Calculated properties

DFT-PBEsol predicts that tetragonal YAlN2 [No. 123] has a unit-cell volume (4 atoms) of 47.58 Å³ and a volume per atom of 11.90 Å³. HSE12 predicts that tetragonal Pb3Si5 [No. 121] has a unit cell volume (16 atoms) of 423.6 Å³ and a volume per atom of 26.47 Å³. DFT-PBEsol predicts that monoclinic Bi7SbP6Se2 [No. 8] has a unit cell volume (32 atoms) of 806.4 Å³. DFT-r2SCAN gives orthorhombic TlF [No. 57] a cell volume V of 175.2 Å³, a number of formula units Z of 4 and a volume per atom of 21.90 Å³. MS-PBEl gives orthorhombic Mo2IrCo5 [No. 38] a unit cell volume of 190.7 Å³ and a number of atoms in the cell of 16. PET-MAD-S 1.6 (machine-learned potential) predicts that W2CuAl5 [P4/mmm] has a cell volume V (Z = 1) of 116.1 Å³. PET-OMAD-S (machine-learned potential) gives wurtzite BP a volume of the conventional unit cell of 46.22 Å³ and a number of atoms in the cell of 4. DFT-r2SCAN gives LaPuN3 [P-1] a cell volume (10 atoms) of 149.9 Å³ and a volume per atom of 14.99 Å³. DFT-r2SCAN gives rhombohedral Cu2SnS2Cl2 [No. 166] a cell volume V (hexagonal axes) of 446.9 Å³ and a number of formula units Z of 3. DFT-r2SCAN gives orthorhombic Tl3AgO2 [No. 72] a unit cell volume of 548.6 Å³ and a number of formula units Z of 4. DFT-r2SCAN gives Y5Ir3 [P4/ncc] a volume of the unit cell of 756.5 Å³ and a number of formula units Z of 4. r²SCAN+rVV10 predicts that monoclinic Rb4PdC16Cl6 [No. 8] has a unit cell volume of 1983 Å³ and a number of atoms in the cell of 108. HSEsol predicts that spinel MgCr2O4 has a conventional cell volume (56 atoms) of 563.9 Å³ and a volume per atom of 10.07 Å³. DFT-PBEsol predicts that orthorhombic Sc4PSeS2 [No. 65] has a cell volume V (Z = 2) of 289.3 Å³. PET-MAD-S 1.6 (machine-learned potential) gives Rh3Te4 [C2/m] a cell volume (Z = 2) of 313.7 Å³ and a volume per atom of 22.41 Å³. DFT-r2SCAN gives monoclinic MnTi2S6 [No. 12] a cell volume of 367.7 Å³, a number of atoms in the cell of 18 and a volume per atom of 20.43 Å³. DFT-PBE predicts that orthorhombic Mn2Nb4Si3Ge2 [No. 72] has a cell volume V of 660.4 Å³ and a number of atoms in the cell of 44. DFT-r2SCAN gives BaCu8As4 [I4/m] a unit cell volume (Z = 2) of 428.5 Å³ and a volume per atom of 16.48 Å³. SCAN+rVV10 gives GeTe2 [P-3m1] a volume of the unit cell (Z = 1) of 80.11 Å³. DFT-r2SCAN gives WC-type NbN a unit cell volume (Z = 1) of 21.72 Å³. DFT-r2SCAN predicts that monoclinic K5AuI3Br [No. 8] has a unit cell volume of 827.8 Å³ and a number of atoms in the cell of 20. DFT-HSE06 gives tetragonal Ta2MoRh [No. 123] a unit cell volume of 64.71 Å³, a number of formula units Z of 1 and a volume per atom of 16.18 Å³. r²SCAN+SOC gives orthorhombic Hf2TiN [No. 71] a unit-cell volume (8 atoms) of 129.5 Å³. DFT-PBEsol gives tetragonal AgCuCdSnS4 [No. 82] a volume of the unit cell (Z = 2) of 354.5 Å³ and a volume per atom of 22.15 Å³.